Calculated properties

crystal	space group	functional	result
potassium lithium magnesium silicide (KLiMgSi)	F-43m	r²SCAN	unit cell volume 339.8 Å³; number of atoms in the cell 16
lead zirconium tin oxide (Pb2ZrSnO6)	P4mm	r²SCAN	unit cell volume 142.0 Å³; number of formula units Z 1
calcium nickel antimonide (Ca6NiSb2)	P-62m	r2SCAN+rVV10	cell volume V 264.4 Å³; number of atoms in the cell 9; volume per atom 29.38 Å³
As1 N1 Sr2 Zn1	P21/m	GGA-PBEsol	unit cell volume (10 atoms) 221.2 Å³